Calculated properties

Crystal & Symmetry & Functional & Remark & Result \\
\hline
Ag2In2TeS3 & C2 & r2SCAN and r2SCAN+rVV10 & signs depend on the cell's orientation & bare electronic contribution to r43 -2.55 pm/V; bare electronic contribution to r32 -2.47 pm/V; bare electronic contribution to r41 -1.69 pm/V; bare electronic contribution to r63 -1.70 pm/V; bare electronic contribution to r52 -1.66 pm/V; bare electronic contribution to r12 -0.23 pm/V \\
chalcopyrite CdSnP2 & I-42d & r2SCAN and r2SCAN+rVV10 & signs depend on the cell's orientation & bare electronic contribution to r63 -4.66 pm/V; bare electronic contribution to r41 -4.54 pm/V \\
As1 Ca1 Mg1 P1 Sr1 & Cmc21 & r2SCAN and r2SCAN+rVV10 & signs depend on the cell's orientation & bare electronic contribution to r33 0.70 pm/V; bare electronic contribution to r23 -0.59 pm/V; bare electronic contribution to r42 -0.58 pm/V; bare electronic contribution to r13 0.37 pm/V; bare electronic contribution to r51 0.36 pm/V \\
B1 Dy3 O9 W1 & P63 & r2SCAN & signs depend on the cell's orientation & bare electronic contribution to r33 0.23 pm/V; bare electronic contribution to r13 -0.04 pm/V; bare electronic contribution to r41 0.00 pm/V; bare electronic contribution to r51 -0.04 pm/V \\